Lu$_{2}$BiSbO$_{6}$ (space group R3, no. 146)
functional: r2SCAN+rVV10
unit cell volume (hexagonal axes): 472.2 Å³
number of formula units Z: 3

MgCdSn$_{2}$O$_{4}$ (space group Pmm2, no. 25)
functional: HSE06+D3
unit cell volume: 135.5 Å³
number of formula units Z: 1

Ta$_{3}$Nb$_{3}$As$_{3}$SbP$_{2}$ (space group C2, no. 5)
functional: DFT (PBEsol)
conventional cell volume: 411.7 Å³
number of atoms in the cell: 24
volume per atom: 17.15 Å³

ScTiMo$_{4}$ (space group F$\bar{4}$3m, no. 216)
functional: SOGGA
unit cell volume (Z = 4): 406.6 Å³

Bi$_{2}$Mn(TeO$_{6}$)(SeO$_{4}$)$_{2}$ (space group P$\bar{3}$1c, no. 163)
functional: r2SCAN+rVV10
volume of the unit cell (40 atoms): 555.2 Å³

LiNbIrTl (space group F$\bar{4}$3m, no. 216)
functional: PET-MAD-S 1.6+D3(BJ) (machine-learned potential)
unit cell volume: 257.0 Å³
number of formula units Z: 4
volume per atom: 16.06 Å³

Ba2Ag2PAs (space group Amm2)
functional: DFT (PBEsol)
volume of the unit cell: 310.5 Å³
number of formula units Z: 2

CuAu-I-type PtMn
functional: DFT (PBEsol)
unit cell volume (2 atoms): 27.79 Å³

tetragonal beta-Bi$_{2}$O$_{3}$
functional: r2SCAN meta-GGA
unit-cell volume: 347.4 Å³
number of formula units Z: 4
volume per atom: 17.37 Å³

Sr$_{2}$WO$_{4}$S (space group P$\bar{1}$, no. 2)
functional: r2SCAN meta-GGA
unit-cell volume: 1457 Å³
number of formula units Z: 10
volume per atom: 18.21 Å³

BaCaCdSb$_{2}$ (space group Cmc2$_{1}$, no. 36)
functional: SevenNet-0 (machine-learned potential)
conventional cell volume: 680.5 Å³
number of formula units Z: 4

CaNi$_{2}$As$_{2}$ (space group I4/mmm, no. 139)
functional: DFT (PBEsol)
volume of the conventional unit cell: 160.4 Å³
number of formula units Z: 2

Mn$_{5}$Ga$_{2}$O$_{8}$ (space group I$\bar{4}$2m, no. 121)
functional: r2SCAN+U
unit-cell volume: 805.2 Å³
number of formula units Z: 4

alpha-GeSe (space group Pnma, no. 62)
functional: rev-vdW-DF2
unit-cell volume (8 atoms): 188.7 Å³
volume per atom: 23.59 Å³

Ba$_{4}$Cd$_{4}$SiGe$_{3}$ (space group I4mm, no. 107)
functional: SevenNet-0 (machine-learned potential)
unit-cell volume: 713.2 Å³
number of formula units Z: 2

Zr$_{2}$Ir$_{3}$Pt$_{3}$ (space group P6$_{3}$/mmc, no. 194)
functional: r2SCAN meta-GGA
cell volume (16 atoms): 253.4 Å³